[HSE06 + SOC] GaAs₀.₈₁₂₅Sb₀.₁₈₇₅/Al₀.₅₆₂₅Ga₀.₄₃₇₅As₀.₈₁₂₅Sb₀.₁₈₇₅ heterojunction, strained to GaAs (001): conduction band discontinuity ΔEc (positive if higher in Al₀.₅₆₂₅Ga₀.₄₃₇₅As₀.₈₁₂₅Sb₀.₁₈₇₅) = 0.260 eV, valence band discontinuity ΔEv (positive if higher in GaAs₀.₈₁₂₅Sb₀.₁₈₇₅) = 0.311 eV, computed Eg(GaAs₀.₈₁₂₅Sb₀.₁₈₇₅) = 0.989 eV, computed Eg(Al₀.₅₆₂₅Ga₀.₄₃₇₅As₀.₈₁₂₅Sb₀.₁₈₇₅) = 1.561 eV
[HSE06 + SOC] Zn₀.₂₅Mg₀.₇₅S/ZnSe heterojunction, strained to Zn₀.₆₈₇₅Cd₀.₃₁₂₅S (110): conduction band discontinuity ΔEc (positive if higher in ZnSe) = -0.334 eV, valence band discontinuity ΔEv (positive if higher in Zn₀.₂₅Mg₀.₇₅S) = -1.47 eV, computed Eg(Zn₀.₂₅Mg₀.₇₅S) = 4.14 eV, computed Eg(ZnSe) = 2.33 eV
[HSE06 + SOC] Zn₀.₁₂₅Mg₀.₈₇₅S₀.₁₂₅Se₀.₈₇₅/Zn₀.₈₇₅Cd₀.₁₂₅S₀.₀₆₂₅Se₀.₉₃₇₅ heterojunction, strained to GaAs (001): conduction band discontinuity ΔEc (positive if higher in Zn₀.₈₇₅Cd₀.₁₂₅S₀.₀₆₂₅Se₀.₉₃₇₅) = -0.397 eV, valence band discontinuity ΔEv (positive if higher in Zn₀.₁₂₅Mg₀.₈₇₅S₀.₁₂₅Se₀.₈₇₅) = -0.758 eV, computed Eg(Zn₀.₁₂₅Mg₀.₈₇₅S₀.₁₂₅Se₀.₈₇₅) = 3.329 eV, computed Eg(Zn₀.₈₇₅Cd₀.₁₂₅S₀.₀₆₂₅Se₀.₉₃₇₅) = 2.173 eV
[HSE06 + SOC] In0.0625Al0.5625Ga0.375Sb/Al0.6875Ga0.3125Sb on GaSb(001): conduction band discontinuity ΔEc (positive if higher in Al₀.₆₈₇₅Ga₀.₃₁₂₅Sb) = 0.041 eV, valence band discontinuity ΔEv (positive if higher in In₀.₀₆₂₅Al₀.₅₆₂₅Ga₀.₃₇₅Sb) = 0.076 eV, computed Eg(In₀.₀₆₂₅Al₀.₅₆₂₅Ga₀.₃₇₅Sb) = 1.219 eV, computed Eg(Al₀.₆₈₇₅Ga₀.₃₁₂₅Sb) = 1.335 eV
[HSE06 + SOC] Al₀.₀₆₂₅Ga₀.₉₃₇₅N/In₀.₁₈₇₅Al₀.₈₁₂₅N heterojunction, strained to GaN (0001): conduction band discontinuity ΔEc (positive if higher in In₀.₁₈₇₅Al₀.₈₁₂₅N) = 0.236 eV, computed Eg(Al₀.₀₆₂₅Ga₀.₉₃₇₅N) = 3.346 eV, computed Eg(In₀.₁₈₇₅Al₀.₈₁₂₅N) = 3.668 eV
[HSE06 + SOC] Si₀.₈₁₂₅Ge₀.₁₈₇₅/Si₀.₆₂₅Ge₀.₃₇₅ heterojunction, strained to Si (001): conduction band discontinuity ΔEc (positive if higher in Si₀.₆₂₅Ge₀.₃₇₅) = 0.070 eV, valence band discontinuity ΔEv (positive if higher in Si₀.₈₁₂₅Ge₀.₁₈₇₅) = -0.194 eV, computed Eg(Si₀.₈₁₂₅Ge₀.₁₈₇₅) = 0.980 eV, computed Eg(Si₀.₆₂₅Ge₀.₃₇₅) = 0.856 eV
[HSE06 + SOC] Al₀.₅₆₂₅Ga₀.₄₃₇₅As/AlAs heterojunction, strained to AlAs₀.₈₁₂₅P₀.₁₈₇₅ (001): conduction band discontinuity ΔEc (positive if higher in AlAs) = -0.244 eV, valence band discontinuity ΔEv (positive if higher in Al₀.₅₆₂₅Ga₀.₄₃₇₅As) = 0.263 eV, computed Eg(Al₀.₅₆₂₅Ga₀.₄₃₇₅As) = 1.918 eV, computed Eg(AlAs) = 1.936 eV
[a dielectric-dependent hybrid + SOC] KTaO₃/AgNbO₃ heterojunction, strained to KTa₀.₇₅Nb₀.₂₅O₃ (001) (remark: this method failed a lab check: barrier for electrons): conduction band discontinuity ΔEc (positive if higher in AgNbO₃) = -0.678 eV
[HSE06 + SOC] Si/Si₀.₃₁₂₅Ge₀.₆₈₇₅ heterojunction, strained to Si₀.₇₅Ge₀.₂₅ (001): conduction band discontinuity ΔEc (positive if higher in Si₀.₃₁₂₅Ge₀.₆₈₇₅) = 0.401 eV, valence band discontinuity ΔEv (positive if higher in Si) = -0.592 eV, computed Eg(Si) = 0.961 eV, computed Eg(Si₀.₃₁₂₅Ge₀.₆₈₇₅) = 0.771 eV
[a dielectric-dependent hybrid + SOC] BaHf0.75Sn0.25O3/La0.5Bi0.5YO3 on BaSnO3(001) (remark: this method failed a lab check: barrier for electrons): conduction band discontinuity ΔEc (positive if higher in La₀.₅Bi₀.₅YO₃) = -0.497 eV
[HSE06 + SOC] In0.625Ga0.375As/AlSb on GaSb(110): conduction band discontinuity ΔEc (positive if higher in AlSb) = 1.50 eV, valence band discontinuity ΔEv (positive if higher in In₀.₆₂₅Ga₀.₃₇₅As) = -0.122 eV, computed Eg(In₀.₆₂₅Ga₀.₃₇₅As) = 0.0549 eV, computed Eg(AlSb) = 1.43 eV
[HSE06 + SOC] Al0.5Ga0.5As0.0625P0.9375/In0.3125Al0.5Ga0.1875As on GaAs(001): conduction band discontinuity ΔEc (positive if higher in In₀.₃₁₂₅Al₀.₅Ga₀.₁₈₇₅As) = 0.246 eV, valence band discontinuity ΔEv (positive if higher in Al₀.₅Ga₀.₅As₀.₀₆₂₅P₀.₉₃₇₅) = -0.391 eV, computed Eg(Al₀.₅Ga₀.₅As₀.₀₆₂₅P₀.₉₃₇₅) = 1.804 eV, computed Eg(In₀.₃₁₂₅Al₀.₅Ga₀.₁₈₇₅As) = 1.659 eV
[HSE06 + SOC] In₀.₆₈₇₅Al₀.₃₁₂₅As₀.₁₈₇₅P₀.₈₁₂₅/InAs₀.₅P₀.₅ heterojunction, strained to InP (110): conduction band discontinuity ΔEc (positive if higher in InAs₀.₅P₀.₅) = -0.408 eV, valence band discontinuity ΔEv (positive if higher in In₀.₆₈₇₅Al₀.₃₁₂₅As₀.₁₈₇₅P₀.₈₁₂₅) = -0.343 eV, computed Eg(In₀.₆₈₇₅Al₀.₃₁₂₅As₀.₁₈₇₅P₀.₈₁₂₅) = 1.611 eV, computed Eg(InAs₀.₅P₀.₅) = 0.860 eV
[HSE06 + SOC] GaAs/MgSe heterojunction, strained to In₀.₃₂Ga₀.₆₈As (110) (remark: this method failed a lab check: barrier for electrons): conduction band discontinuity ΔEc (positive if higher in MgSe) = 0.765 eV
[HSE06 + SOC] In₀.₃₇₅Al₀.₆₂₅As₀.₆₈₇₅Sb₀.₃₁₂₅/Al₀.₇₅Ga₀.₂₅As₀.₂₅Sb₀.₇₅ heterojunction, strained to InP (001): conduction band discontinuity ΔEc (positive if higher in Al₀.₇₅Ga₀.₂₅As₀.₂₅Sb₀.₇₅) = 0.166 eV, valence band discontinuity ΔEv (positive if higher in In₀.₃₇₅Al₀.₆₂₅As₀.₆₈₇₅Sb₀.₃₁₂₅) = -0.260 eV, computed Eg(In₀.₃₇₅Al₀.₆₂₅As₀.₆₈₇₅Sb₀.₃₁₂₅) = 1.331 eV, computed Eg(Al₀.₇₅Ga₀.₂₅As₀.₂₅Sb₀.₇₅) = 1.237 eV
[a dielectric-dependent hybrid + SOC] KTaO₃/KNbO₃ heterojunction, strained to SrZrO₃ (001) (remark: this method failed a lab check: barrier for electrons): conduction band discontinuity ΔEc (positive if higher in KNbO₃) = -0.644 eV
[HSE06 + SOC] GaSb/In0.75Ga0.25As0.75Sb0.25 on GaSb(001): conduction band discontinuity ΔEc (positive if higher in In₀.₇₅Ga₀.₂₅As₀.₇₅Sb₀.₂₅) = -0.805 eV, valence band discontinuity ΔEv (positive if higher in GaSb) = 0.326 eV, computed Eg(GaSb) = 0.589 eV, computed Eg(In₀.₇₅Ga₀.₂₅As₀.₇₅Sb₀.₂₅) = 0.110 eV
[HSE06 + SOC] In0.6875Al0.3125As/InAs0.1875P0.8125 on InP(001): conduction band discontinuity ΔEc (positive if higher in InAs₀.₁₈₇₅P₀.₈₁₂₅) = -0.057 eV, valence band discontinuity ΔEv (positive if higher in In₀.₆₈₇₅Al₀.₃₁₂₅As) = 0.220 eV, computed Eg(In₀.₆₈₇₅Al₀.₃₁₂₅As) = 1.003 eV, computed Eg(InAs₀.₁₈₇₅P₀.₈₁₂₅) = 1.166 eV
[HSE06 + SOC] In₀.₆₂₅Al₀.₃₇₅As₀.₉₃₇₅Sb₀.₀₆₂₅/Al₀.₆₈₇₅Ga₀.₃₁₂₅As₀.₅₆₂₅Sb₀.₄₃₇₅ heterojunction, strained to InP (001): conduction band discontinuity ΔEc (positive if higher in Al₀.₆₈₇₅Ga₀.₃₁₂₅As₀.₅₆₂₅Sb₀.₄₃₇₅) = 0.663 eV, valence band discontinuity ΔEv (positive if higher in In₀.₆₂₅Al₀.₃₇₅As₀.₉₃₇₅Sb₀.₀₆₂₅) = -0.160 eV, computed Eg(In₀.₆₂₅Al₀.₃₇₅As₀.₉₃₇₅Sb₀.₀₆₂₅) = 1.02 eV, computed Eg(Al₀.₆₈₇₅Ga₀.₃₁₂₅As₀.₅₆₂₅Sb₀.₄₃₇₅) = 1.53 eV
[HSE06 + SOC] In0.25Ga0.75As0.1875Sb0.8125/In0.3125Al0.6875Sb on GaSb(001): conduction band discontinuity ΔEc (positive if higher in In₀.₃₁₂₅Al₀.₆₈₇₅Sb) = 0.752 eV, valence band discontinuity ΔEv (positive if higher in In₀.₂₅Ga₀.₇₅As₀.₁₈₇₅Sb₀.₈₁₂₅) = 0.133 eV, computed Eg(In₀.₂₅Ga₀.₇₅As₀.₁₈₇₅Sb₀.₈₁₂₅) = 0.335 eV, computed Eg(In₀.₃₁₂₅Al₀.₆₈₇₅Sb) = 1.22 eV
[HSE06 + SOC] GaAs0.875Sb0.125/AlAs on GaAs(001): conduction band discontinuity ΔEc (positive if higher in AlAs) = 0.112 eV, valence band discontinuity ΔEv (positive if higher in GaAs₀.₈₇₅Sb₀.₁₂₅) = 0.802 eV, computed Eg(GaAs₀.₈₇₅Sb₀.₁₂₅) = 1.057 eV, computed Eg(AlAs) = 1.971 eV
[HSE06 + SOC] Hg₀.₃₁₂₅Zn₀.₆₈₇₅S/Si₀.₀₃₁₂₅Ge₀.₉₆₈₇₅ heterojunction, strained to Al₀.₉₃₇₅Ga₀.₀₆₂₅As (110) (remark: this method failed a lab check: barrier for electrons): conduction band discontinuity ΔEc (positive if higher in Si₀.₀₃₁₂₅Ge₀.₉₆₈₇₅) = 0.404 eV
[a dielectric-dependent hybrid + SOC] β-In₀.₅Ga₁.₅O₃/β-Al₀.₂₅Ga₁.₇₅O₃ heterojunction, strained to β-In₀.₂₅Ga₁.₇₅O₃ (010): conduction band discontinuity ΔEc (positive if higher in β-Al₀.₂₅Ga₁.₇₅O₃) = 0.629 eV, computed Eg(β-In₀.₅Ga₁.₅O₃) = 4.45 eV, computed Eg(β-Al₀.₂₅Ga₁.₇₅O₃) = 5.05 eV
[HSE06 + SOC] In₀.₇₅Al₀.₂₅As/In₀.₂₅Al₀.₇₅As₀.₂₅Sb₀.₇₅ heterojunction, strained to In₀.₈₇₅Al₀.₁₂₅As (001): conduction band discontinuity ΔEc (positive if higher in In₀.₂₅Al₀.₇₅As₀.₂₅Sb₀.₇₅) = 1.02 eV, valence band discontinuity ΔEv (positive if higher in In₀.₇₅Al₀.₂₅As) = -0.386 eV, computed Eg(In₀.₇₅Al₀.₂₅As) = 0.766 eV, computed Eg(In₀.₂₅Al₀.₇₅As₀.₂₅Sb₀.₇₅) = 1.40 eV